[HSE06 + spin-orbit coupling] Ga4GeSb2Se (I-42m, #121), hole carriers: highest power factor normalised by the relaxation time at 300 K = 6.2 ×10¹⁰ W/(m K² s), highest power factor normalised by the relaxation time at 600 K = 23 ×10¹⁰ W/(m K² s), highest power factor normalised by the relaxation time at 900 K = 45 ×10¹⁰ W/(m K² s)
[DFT (r2SCAN)] Mg3Pt2AuGa3 (P-62m): ρλ figure of merit along the worst transport axis = 15.4 ×10⁻¹⁶ Ω m²
[DFT (r2SCAN)] VRhIr2 (Ama2, #40): reflectivity (450 nm) = 71 %, reflectivity (550 nm) = 68 %, reflectivity (633 nm) = 67 %, reflectivity (650 nm) = 66 %
[r2SCAN+rVV10] RbCeAlS4 (P21/m, #11): ⟨V_Bader⟩(Rb) = 28.2 Å^3, ⟨V_Bader⟩(Ce) = 18.7 Å^3, ⟨V_Bader⟩(Al) = 4.8 Å^3, ⟨V_Bader⟩(S) = 32.2 Å^3
[DFT (r2SCAN)] Sc2Zr2O7 (C2/m, #12): electron effective mass at 20° from the normal to the bc plane = 0.85 m_0, electron effective mass m_e* at 20° from c = 1.2 m_0, conduction-band effective mass along b = 1.5 m_0
[DFT (r2SCAN)] TiNiRhPt (Pmmm, #47): reflectivity (450 nm) = 69 %, reflectivity (550 nm) = 65 %, reflectivity (633 nm) = 65 %, reflectivity (650 nm) = 65 %
[r2SCAN with HSE06's shift] non-crystalline Si-Zr-Al-Ti-O (cation ratio Si:Zr:Al:Ti = 46:24:23:7) (remark: a learned potential made the glass): calculated optical band gap (Tauc) = 4.80 eV, refractive index at a wavelength of 633 nm = 1.730
[DFT (r2SCAN)] NiAs-type AuSn: electronic DOS at the Fermi energy = 0.32 per eV per atom
[r2SCAN+U] Cs2SrNiF6 (Fm-3m): total magnetic moment per atom = 0.00 μB per atom
[DFT (r2SCAN)] AgPdAl2O4 (R-3m, #166): formation enthalpy = -2.20 eV/atom
[DFT (r2SCAN)] La2MnO4 (I4/mmm): crystal density = 6.714 g/cm^3, nearest-neighbor distance averaged over all atoms = 2.144 angstrom, lattice constant a = 3.911 angstrom, c lattice constant = 12.83 angstrom, ⟨d_NN⟩ (Mn site, 4-fold coordination) = 1.956 angstrom
[DFT (r2SCAN)] Zr5Au4In (P4/mmm, #123): unscreened Drude plasma frequency ħω_p = 5.20 eV, minimum Drude plasma frequency over polarization directions = 4.08 eV, lowest plasmon frequency = 13.08 eV, quasi-static Q_LSPR (−ε_1/ε_2) at 633 nm = 0.37, solar absorptivity of the opaque material = 38 %, luminous transmittance of a 10 nm thick film = 37 %
[DFT (r2SCAN)] SrNb2O6 (C2/m, #12): stiffness matrix element C11 = 139 GPa, stiffness matrix element C12 = 76.8 GPa, stiffness matrix element C13 = 70.3 GPa, stiffness matrix element C22 = 237 GPa, stiffness matrix element C23 = 51.2 GPa, stiffness matrix element C33 = 129 GPa
[DFT (r2SCAN)] Ca2Cu3AuSn4 (P-4m2): optical dielectric constant (real part, 633 nm) = -6.9, ε″(633 nm) = 9.8
[DFT (r2SCAN)] Ca2CoIr3Ge4 (P-4m2, #115): electron occupation of the 3d subshell per cobalt atom = 8.0, occupied Co 3d band center relative to the Fermi level = -1.59 eV, electron occupation of the 5d subshell per iridium atom = 8.2, occupied Ir 5d band center relative to the Fermi level = -3.14 eV, electron occupation of the 4s subshell per germanium atom = 1.5, occupied Ge 4s band center relative to the Fermi level = -9.47 eV
[the RPA on formation and cohesion (on r2SCAN's orbitals)] chalcopyrite CdSnP2 (I-42d) (remark: from white Sn): RPA-calculated E_form = -0.17 eV/atom [experiment: formation enthalpy = -89.8 kJ/mol, or -0.233 eV/atom]
[DFT-PBEsol] LaCsSe2 (R-3m): bulk modulus B_0 = 34 GPa
[DFT (r2SCAN)] Mn2FeSi (F-43m): crystal density = 7.13 g/cm^3, ΔE vs. competing phases = 53 meV/atom, atomization energy per atom = 4.17 eV/atom, electronic DOS g(E_F) = 0.39 per eV per atom
[hybrid DFT (HSE06)] RuPtRhAl3 (Amm2, #38): lowest zone-center optical phonon frequency (negative if imaginary) = 79.55 cm⁻¹
[DFT (r2SCAN)] Ca2PdAl6 (P-3m1, #164): Ca-site V_zz = 1.55 ×10²¹ V/m², EFG asymmetry parameter η at the Ca site = 0.00, unsigned quadrupole coupling constant (QCC) of Ca = 1.53 MHz, highest Ca NQR frequency = 0.327 MHz, Pd-site V_zz = -2.18 ×10²¹ V/m², EFG asymmetry parameter η at the Pd site = 0.00
[DFT (r2SCAN)] Ta2VPt (P42/mmc, #131): unsigned on-site spin magnetic moment (V, w/ SOC) = 1.48 μ_B
[r2SCAN+rVV10] K4NaCl5 (R-3m, #166): effective mass of holes in the a–b plane = 7.7 m_0, hole effective mass along the c axis = 30 m_0
[DFT (r2SCAN)] Ru2NiAl (Fm-3m), +1% biaxial strain in the (001) plane: crystal density = 9.322 g/cm^3, nearest-neighbor distance averaged over all atoms = 2.554 angstrom, distance from nickel to the closest atom in its first coordination shell = 2.554 angstrom, longest Ni–X distance (X = first-shell neighbor) = 2.554 angstrom, strain along the (001) plane normal = -1.247 %
[DFT (r2SCAN)] Pu2RuPt3Si4 (P-4m2): unsigned on-site spin magnetic moment (Pu, w/ SOC) = 4.65 μ_B